DFT results

r2SCAN+rVV10+SOC run on LiSc2BiO6 [R3] finished: cell volume V (hexagonal axes, Z = 3) = 355.2 Å³
HSE run on GaLiGe2N4 [I-4] finished: unit cell volume = 174.1 Å³, number of atoms in the cell = 16
r²SCAN run on In3Pt2NiCe3 [P-62m] finished: unit cell volume = 202.8 Å³, number of formula units Z = 1
r2SCAN0 run on MoHfO4 [P2/c] finished: unit-cell volume (12 atoms) = 140.6 Å³, volume per atom = 11.72 Å³
r2SCAN+rVV10 run on Sn4AuK3 [Pmmn] finished: cell volume V = 562.7 Å³, number of atoms in the cell = 16
MACE-MPA-0 (machine-learned potential) run on Cs3RbAu2As2 [Pm] (remark: doubtful: it relaxed to a cell whose proportions differ from the given one's by over 8%) finished: cell volume = 304.9 Å³, number of formula units Z = 1
PBE0 run on KLiO [Cmce] finished: conventional cell volume (24 atoms) = 353.0 Å³, volume per atom = 14.71 Å³
GFN1-xTB (tight binding) run on NiAs-type AlP [P63/mmc] finished: cell volume = 70.25 Å³, number of atoms in the cell = 4
HSE run on Na2AgAsS4 [I-4] finished: unit cell volume = 375.6 Å³, number of atoms in the cell = 16
r2SCAN+rVV10 run on InPb2Te2I [Immm] finished: volume of the unit cell = 430.6 Å³, number of formula units Z = 2, volume per atom = 35.88 Å³
GGA-PBEsol run on GaHg2CuTe2SeS [P1] finished: volume of the conventional unit cell (8 atoms) = 213.0 Å³
r²SCAN run on Co2TiGa [Fm-3m] finished: volume of the unit cell (Z = 4) = 196.8 Å³
r²SCAN run on Pd5Ni5Ta2 [Pmmm] finished: cell volume = 161.8 Å³, number of formula units Z = 1, volume per atom = 13.48 Å³
LDA run on In2YSbTe6 [Pm] finished: volume of the unit cell = 311.0 Å³, number of atoms in the cell = 10, volume per atom = 31.10 Å³
r²SCAN run on marcasite-type RuSb2 finished: volume of the conventional unit cell (Z = 2) = 128.9 Å³
HSE run on InAl3O6 [Pnma] finished: volume of the unit cell (40 atoms) = 419.6 Å³
GGA-PBEsol run on ordered ZnGe0.5Si0.5P2 [I-4] finished: cell volume V (16 atoms) = 308.3 Å³
r²SCAN run on TlCsF3 [Fm-3m] finished: volume of the unit cell (Z = 8) = 877.6 Å³
r2SCAN+rVV10 run on CrPbRb2Cl6 [P-1] finished: unit-cell volume (20 atoms) = 560.0 Å³
r2SCAN+D3(BJ)-ATM run on CdRbK3As2 [R3m] finished: unit-cell volume (hexagonal axes) = 812.3 Å³, number of atoms in the cell = 21
rSCAN run on PtZrSi2 [Pmc2_1] finished: cell volume V (8 atoms) = 132.7 Å³
HSE run on GaRh7 [Fm-3m] finished: unit cell volume = 432.2 Å³, number of atoms in the cell = 32
GGA-PBEsol run on ordered Ba0.5Sr0.5TiO3 [Amm2] finished: unit cell volume = 246.3 Å³, number of atoms in the cell = 20, volume per atom = 12.31 Å³
r2SCAN+D4 run on α-P4S3 finished: volume of the unit cell = 1386 Å³, number of atoms in the cell = 56
r²SCAN run on Au2P2S6 [R-3m] finished: unit-cell volume (hexagonal axes) = 5896 Å³, number of atoms in the cell = 90
r²SCAN run on Co2NiPt4Cu2 [P-3m1] finished: cell volume = 119.6 Å³, number of formula units Z = 1
r²SCAN run on BiNi2Te [P-6m2] finished: unit cell volume = 74.84 Å³, number of atoms in the cell = 4
MACE-MPA-0 (machine-learned potential) run on HfKBr2Cl [Cmcm] finished: volume of the conventional unit cell = 611.3 Å³, number of atoms in the cell = 20
GGA-PBEsol run on T2-Al2MgC2 [P-3m1] finished: volume of the conventional unit cell (5 atoms) = 56.95 Å³
GGA-PBEsol run on RhCa2O4 [I4/mmm] (remark: doubtful: two programs disagree under PBEsol) finished: conventional cell volume = 172.8 Å³, number of atoms in the cell = 14
r2SCAN+rVV10 run on SnNa5Sb4 [P4/m] finished: unit-cell volume (10 atoms) = 253.5 Å³
WC run on TaSbO5 [I4mm] finished: conventional cell volume (Z = 2) = 263.7 Å³